Computed values

| Crystal | Symmetry | Method | Energy above the convex hull [meV/atom] | Atomization energy per atom [eV atom⁻¹] | Total DOS at the Fermi energy [per eV per atom] | Unrenormalised electronic heat capacity coefficient [mJ/(mol K²)] | Mass per unit volume [g cm⁻³] |
|---|---|---|---|---|---|---|---|
| LaVSi$_3$ | P6$_3$/mmc | r²SCAN | 29 | 5.14 | 0.15 | 1.75 | 4.97 |